First-principles data

According to GGA-PBE, Sc4InN5 [R3m, no. 160] has a conventional cell volume (hexagonal axes) of 447.8 Å³ and a number of formula units Z of 3. At the HSE03 level, AlGaPd2Co2Ti2 [P-4m2, no. 115] shows a conventional cell volume of 112.4 Å³, a number of formula units Z of 1 and a volume per atom of 14.05 Å³. At the PET-OMAD-S (machine-learned potential) level, NbGaBa2O6 [Fm-3m, no. 225] shows a conventional cell volume (Z = 4) of 519.8 Å³ and a volume per atom of 12.99 Å³. At the r2SCAN meta-GGA level, Sn3GeO8 [Immm] shows a conventional cell volume (24 atoms) of 274.1 Å³. According to r2SCANh, rubidium azide [P4/mmm, no. 123] has a conventional cell volume (Z = 1) of 78.16 Å³ and a volume per atom of 19.54 Å³. According to r2SCAN meta-GGA, Fe3MnSi8 [P4/mmm, no. 123] has a conventional cell volume of 148.7 Å³ and a number of atoms in the cell of 12. According to r2SCAN+rVV10, TiY2Na3Te6 [C2/m, no. 12] has a conventional cell volume of 714.2 Å³ and a number of atoms in the cell of 24. According to DFT-LDA, Sc2SbTe [R-3m] has a conventional cell volume (hexagonal axes, Z = 3) of 286.1 Å³ and a volume per atom of 23.84 Å³. According to rVV10, Pt2Sn3S8Se2 [P3m1, no. 156] has a conventional cell volume (15 atoms) of 335.3 Å³. At the PET-MAD-S 1.6 (machine-learned potential) level, molybdenum diphosphide [Cmc2_1, no. 36] shows a conventional cell volume of 177.8 Å³ and a number of atoms in the cell of 12. According to r2SCAN meta-GGA, V3MoO8 [C2/m, no. 12] has a conventional cell volume of 245.8 Å³ and a number of formula units Z of 2. According to r2SCAN meta-GGA, PuNi3-type Co3Gd has a conventional cell volume (hexagonal axes, 36 atoms) of 535.3 Å³. At the PBE+U level, Sn3Pt8Gd3 [Pnnm, no. 58] shows a conventional cell volume (Z = 2) of 567.0 Å³. According to GGA-PBEsol, Mg2HfTiO6 [I4/m] has a conventional cell volume (20 atoms) of 223.4 Å³. According to MACE-MPA-0 (machine-learned potential), Pt2GaSi [P21/m] has a conventional cell volume (8 atoms) of 126.6 Å³. According to GGA-PBEsol, lutetium oxyselenide [P-3m1, no. 164] has a conventional cell volume (Z = 1) of 78.10 Å³. At the r2SCAN meta-GGA level, C11b AlCr2 [I4/mmm, no. 139] shows a conventional cell volume (6 atoms) of 73.69 Å³. According to WC, Ni3ScB2 [P6/mmm, no. 191] has a conventional cell volume of 61.32 Å³, a number of formula units Z of 1 and a volume per atom of 10.22 Å³. According to GGA-PBEsol, V3W [Fm-3m] has a conventional cell volume of 218.0 Å³ and a number of atoms in the cell of 16. According to PET-MAD-S 1.6 (machine-learned potential), GaIn2S3 [Immm, no. 71] has a conventional cell volume (12 atoms) of 254.2 Å³ and a volume per atom of 21.18 Å³. According to BEEF-vdW, Al2PtNi [P4/mmm, no. 123] has a conventional cell volume of 54.58 Å³, a number of formula units Z of 1 and a volume per atom of 13.64 Å³. At the GGA-PBEsol level, Ga3O4 [Fd-3m, no. 227] shows a conventional cell volume of 616.5 Å³ and a number of formula units Z of 8. According to GGA-PBEsol, Bf-titanium monoboride (remark: doubtful: it relaxed to a cell whose proportions differ from the given one's by over 8%) has a conventional cell volume of 83.10 Å³ and a number of atoms in the cell of 8. At the r2SCAN meta-GGA level, Sn2AlCo2 [P-3m1, no. 164] shows a conventional cell volume of 78.95 Å³ and a number of formula units Z of 1.